DFT results

* ordered In0.25Al0.75Sb in P1: GGA-PBEsol unit cell volume (8 atoms) 243.3 Å³
* dirubidium trisulfide (Rb2S3) in Cmc21: r2SCAN+rVV10 unit cell volume (Z = 4) 589.0 Å³
* Cu4In3AlSe8 (copper indium aluminum selenide) in P1: r2SCAN+rVV10 unit cell volume 375.4 Å³, number of formula units Z 1, volume per atom 23.46 Å³
* Rb3(SeO4)2 in C2: r2SCAN meta-GGA unit cell volume 471.1 Å³, number of atoms in the cell 26
* Cs2PbCl2F2 in I4/mmm: r2SCAN+rVV10 unit cell volume 404.9 Å³, number of atoms in the cell 14, volume per atom 28.92 Å³
* CsClO4 in Pnma: r2SCAN meta-GGA unit cell volume (24 atoms) 465.1 Å³
* Nb2WO8 (niobium tungsten oxide) in P21/m: r2SCAN+rVV10 unit cell volume 306.0 Å³, number of atoms in the cell 22
* In3GaAs2Sb2 in Pmm2: PET-OMat-S (machine-learned potential) unit cell volume 251.3 Å³, number of formula units Z 1
* Hg2GeTe4 in I-42m: GGA-PBE unit cell volume 504.0 Å³, number of atoms in the cell 14, volume per atom 36.00 Å³
* Fe3Co intermetallic in I4/mmm: r2SCAN meta-GGA unit cell volume (16 atoms) 183.2 Å³
* In2Ga2MgCdO8 in Cm: DFT-LDA unit cell volume 337.4 Å³, number of atoms in the cell 28
* MgHgSeTe in R3m: PET-OMAD-S (machine-learned potential) unit cell volume (hexagonal axes) 365.9 Å³, number of formula units Z 3
* Sc2RhCu in Fm-3m: r2SCAN meta-GGA unit cell volume 268.5 Å³, number of atoms in the cell 16, volume per atom 16.78 Å³
* strontium metaniobate (SrNb2O6) in Pbcn: r2SCAN meta-GGA unit cell volume 484.6 Å³, number of atoms in the cell 36, volume per atom 13.46 Å³
* Mg5Zn intermetallic in P-6m2: HSE06 hybrid DFT unit cell volume 129.2 Å³, number of formula units Z 1
* ordered MgS0.5Se0.5 in I-42d: TPSS unit cell volume 396.7 Å³, number of atoms in the cell 16
* beta-germanium(IV) nitride: r2SCAN meta-GGA unit cell volume (14 atoms) 172.6 Å³
* PbZn4SeTe4 in I4/mmm: HSE06 hybrid DFT unit cell volume 497.1 Å³, number of atoms in the cell 20
* HfZr5Au2Ag intermetallic in Fmm2: GGA-PBEsol unit cell volume (36 atoms) 733.9 Å³, volume per atom 20.39 Å³
* ditantalum carbide (Ta2C) in R-3m: r2SCAN meta-GGA unit cell volume (hexagonal axes, 9 atoms) 125.6 Å³
* InSbSe in Cm: r2SCAN+rVV10 unit cell volume (Z = 4) 403.8 Å³, volume per atom 33.65 Å³
* BaBiTe2F in C2/m: HSE06+D3(BJ) unit cell volume (Z = 4) 604.8 Å³
* hydrophilite (calcium dichloride): PET-OMat-S (machine-learned potential) unit cell volume 174.7 Å³, number of atoms in the cell 6
* Sc3As2S in Immm: DFT-LDA unit cell volume (12 atoms) 220.2 Å³, volume per atom 18.35 Å³
* BeCu2 intermetallic in I4/mmm: LAK unit cell volume 63.79 Å³, number of formula units Z 2, volume per atom 10.63 Å³
* In3AlP3As in R3m: r2SCAN meta-GGA unit cell volume (hexagonal axes) 600.4 Å³, number of formula units Z 3
* RuO2 in P42/mnm: GFN1-xTB (tight binding) unit cell volume 63.38 Å³, number of atoms in the cell 6
* CsZnAs (cesium zinc arsenide) in P63/mmc: HSEsol unit cell volume (6 atoms) 179.0 Å³
* ordered In0.2Al0.4Ga0.4P0.6As0.4 in Cm: PET-MAD-S 1.6 (machine-learned potential) unit cell volume (20 atoms) 447.5 Å³
* Ba8P4SO in C2/m: HSE06 hybrid DFT unit cell volume 972.9 Å³, number of formula units Z 2, volume per atom 34.74 Å³
* Pb2HgSeS2 in C2/c: r2SCAN meta-GGA unit cell volume 645.6 Å³, number of formula units Z 4
* Sb2Ti4O11 in C2/m: r2SCAN meta-GGA unit cell volume 410.9 Å³, number of atoms in the cell 34, volume per atom 12.08 Å³